Within r2SCAN+D3(BJ)-ATM, SnTaSc2Ba4O12 (I4/mmm, No. 139) is found to have a cell volume V (Z = 2) of 562.9 Å³.
Hg3Bi2S2Cl8 (C2/m, No. 12) was studied in B3LYP, where its unit-cell volume (Z = 2) equals 897.0 Å³.